## Pd(NH2)2 [Immm]
optB86b-vdW results
volume of the unit cell (Z = 2): 121.0 Å³

## ScBiAs2O8 [Pnc2]
DFT (r2SCAN) results
volume of the unit cell (Z = 2): 286.0 Å³
volume per atom: 11.92 Å³